Computed values

* monoclinic TaCs2F7 [C2/c, monoclinic]: r2SCAN V/N 18.8 A^3/atom
* monoclinic In5FrS8 [C2/m, monoclinic]: r2SCAN V/N 24.6 A^3/atom
* monoclinic PtNiLa2O6 [P21/c, monoclinic]: r2SCAN+U net magnetization 0.00 μB/atom
* tetragonal Ga3AgAs2Se2 [P-4m2, tetragonal], positive charge carriers (holes): HSE06 + spin-orbit coupling peak relaxation-time-normalized power factor at room temperature 8.2 ×10¹⁰ W/(m K² s), peak relaxation-time-normalized power factor at 600 K 22 ×10¹⁰ W/(m K² s), peak relaxation-time-normalized power factor at 900 K 38 ×10¹⁰ W/(m K² s)